DFT results

BaPdSe (P213) | DFT-r2SCAN | net spin moment 0.00 μ_B/atom
Co2Ni3 (I4/mmm) | DFT-PBEsol | net spin moment 1.05 μ_B/atom
C6H10EuN3O11P2 (C2/c) | r2SCAN+rVV10 | net spin moment 0.00 μ_B/atom
NpH2F4 (P2/m) | r2SCAN+rVV10 | net spin moment 0.43 μ_B/atom
MgMn2Pt9 (P4/mmm) | SOGGA | net spin moment 0.66 μ_B/atom
Sr2Ca6Mg (P-6m2) | DFT-r2SCAN | net spin moment 0.03 μ_B/atom
Hg4TeSe3 (R3m) | r2SCAN+rVV10 | net spin moment 0.00 μ_B/atom
LaFeRhP2 (I-4m2) | DFT-r2SCAN | net spin moment 0.00 μ_B/atom
Eu2MgZnAl6 (C222), +3% biaxial strain in the (100) plane, other dimensions held | DFT-PBEsol | net spin moment 1.40 μ_B/atom
strontium metavanadate (Pbcn) | DFT-HSE06 | net spin moment 0.00 μ_B/atom
CaRh3C (Pm-3m) | DFT-r2SCAN (remark: the magnetic order is undecided) | net spin moment 0.08 μ_B/atom
CoMn (P4/mmm) | DFT-PBEsol (remark: doubtful: it relaxed to a cell whose proportions differ from the given one's by over 8%) | net spin moment 0.00 μ_B/atom